First-principles data

Calculations on cinnabar (HgS) [P3221] (-0.75% uniaxial strain along [0001]) with GW (G0W0@HSE06) yield a theoretical direct band gap of 2.669 eV. In the lab, unstrained HgS (red HgS, P3121) shows a band gap of 2.1 eV.

With r²SCAN+U and HSE06, we obtain for triclinic lanthanum molybdenum oxide La3Mo2O10 [#1] (remark: signs depend on the cell's orientation) a d31 coefficient of -2.8 pC/N, a d32 coefficient of -0.4 pC/N, a d33 coefficient of 2.1 pC/N, a d34 coefficient of 7.0 pC/N, a d35 coefficient of -5.3 pC/N and a d36 coefficient of 5.7 pC/N.

Calculations on monoclinic ordered Ga0.125Al0.875Sb0.25As0.75 [#6] with OFR2 (remark: doubtful: it includes the strain energy of another functional's geometry) yield a formation energy per atom of -0.43 eV per atom.

With DFT-r2SCAN, we obtain for Nb4SiC3 MAX phase an avg. Im ε_inter for λ from 800 to 2500 nm of 41.

With DFT-HSE06, we obtain for monoclinic ordered SrHf0.5Zr0.5P2 [#10] a theoretical VBM–CBM gap of 0.00 eV.

With r²SCAN+U+rVV10 shifted to the HSE06 gap, we obtain for MgMn(OH)2Cl2 [P3m1] a refractive index in the long-wavelength limit of 1.75, an electronic contribution to the dielectric constant of 3.05, a n(589 nm) of 1.77, a long-wavelength birefringence of 0.011, a birefringence (λ = 589 nm) of 0.009 and a V-number of 49.

With DFT-HSE06, we obtain for Ga on Ti's site in rutile TiO2 [P42/mnm] (remark: sensitive to the host's soft mode; shallow levels aren't counted) a highest stable q of 1 e and a minimum stable charge of -1 e.

Calculations on TiSnPtS6 [R3] (-1.2% biaxial strain in the (0001) plane) with r²SCAN+D3(BJ) yield a lowest ω_opt(Γ) (< 0 if imaginary) of -62.44 cm⁻¹.

Calculations on LaAm5N6 [C2/m] with DFT-r2SCAN yield an electronic DOS at the Fermi energy of 0.79 per eV per atom.

With DFT-r2SCAN, we obtain for tetragonal Nb8Au intermetallic [#139] an unscreened free-electron (Drude) plasma energy of 4.69 eV, a minimum unscreened ħω_p over polarizations of 4.28 eV, a first (lowest) plasmon energy of 11.31 eV, a localised surface plasmon Q factor (−ε1/ε2) for 633 nm light of 0.40, a total solar absorptance of an opaque surface of 31 % and a VLT (10 nm film) of 19 %.

Calculations on trigonal ordered W0.5Mo0.5Se2 [#164] with r²SCAN+rVV10 yield a band-gap shift per unit pressure of -83.1 meV/GPa, a theoretical volumetric deformation potential of the energy gap of 3.24 eV, a theoretical direct band gap deformation potential ∂Eg,dir/∂ln V of -1.05 eV and a K of 39.0 GPa.

With DFT-r2SCAN, we obtain for the (100) facet of orthorhombic BaCaSn intermetallic [#62] (terminated by Ba over Ca, from the bulk band edges) a surface electron affinity of 1.59 eV.

Calculations on monoclinic Ba3Ga2GeSi [#15] with DFT (LDA) yield an average DOS within approximately ±0.4 eV of the Fermi level of 0.443 states/eV per atom.

Calculations on tetragonal Y2CuGa2 intermetallic [#127] with DFT-r2SCAN yield an Y-site Vzz of -5.31 ×10²¹ V/m², an asymmetry parameter of the electric field gradient at Y of 0.82, a Cu-site Vzz of -0.36 ×10²¹ V/m², an asymmetry parameter of the electric field gradient at Cu of 0.00, a size of the Cu NMR quadrupolar coupling CQ of 1.90 MHz and a highest ν_NQR(Cu) of 0.950 MHz.

With r²SCAN+rVV10, we obtain for orthorhombic GeP2 [#55] an average on-site IFC (Ge) of 223 N/m and an average on-site IFC (P) of 171 N/m.

With DFT-r2SCAN, we obtain for triclinic AgGeF6 [#2] a F 2p orbital occupancy per atom of 5.6 and a mean energy of the filled fluorine 2p states measured from the valence band edge of -2.88 eV.

Calculations on monoclinic Rb4AuI2Cl [#10] with MACE-MPA-0+D3(BJ) (machine-learned potential) yield a K0 of 14 GPa.

With r²SCAN+rVV10 with HSE06 band edges, we obtain for orthorhombic In4Te3 (100) grown on orthorhombic GeSe (100) a valence band step from the substrate to the film of 0.89 eV and a conduction band step from the substrate to the film of 0.02 eV.

Calculations on orthorhombic calcium scandium germanide CaScGe2 [#38] with DFT-PBEsol yield a K0 of 70 GPa.

With Meep, on r²SCAN, we obtain for tetragonal Ta3Bi intermetallic [#129] a dense-line contrast of the mask of 91.8 % and a best focus (BF) difference between two pitches on the photomask of 9.6 nm.

With DFT-r2SCAN, we obtain for orthorhombic TaGa2 intermetallic [#63] an intraband plasma frequency of 4.60 eV, an rms electron group velocity at EF of 6.43 ×10⁵ m/s, a figure of merit ρ0λ of 16.2 ×10⁻¹⁶ Ω m², a minimum plasma frequency of 3.60 eV, a largest intraband plasma frequency of 5.49 eV and a product of resistivity and electron mean free path along the most favourable axis of 11.2 ×10⁻¹⁶ Ω m².

With DFT-r2SCAN, we obtain for tetragonal HfTaMn2Ir2Al2 [#115] a d(log moment)/d(log volume) of 0.95 and a K of 175 GPa.

With r²SCAN + spin-orbit coupling, we obtain for cubic LiHfPdIn intermetallic [#216] a spin splitting of the valence band of 92 meV and a conduction band spin-splitting energy of 0.00 meV.

Calculations on monoclinic ordered Zn0.25Cd0.25Hg0.5Se0.25S0.5Te0.25 [#6] with PET-OMat-S (machine-learned potential) yield a polycrystalline transverse sound velocity of 1.586 km s⁻¹ and a Debye temperature derived from elastic moduli of 174.3 K.